Simulation summary

Formula & Space group & Method & Volumetric elastic modulus [GPa] \\
\hline
La5CuBi3 & P63/mcm & r2SCAN+rVV10 & 54 \\
LaBi5O9 & Cm & r2SCAN+rVV10 & 56 \\